Computed values

Q: What does r²SCAN+rVV10 give for Ba₂IrGa₂ (R3̄m, no. 166)?
A: The worst-axis resistivity scaling figure of merit ρ_0 × λ is 122 ×10⁻¹⁶ Ω m².

Task: estimate the r²SCAN+U result for KFeAs₂O₇ (P2₁/c, no. 14).
Answer: formation enthalpy -1.67 eV/atom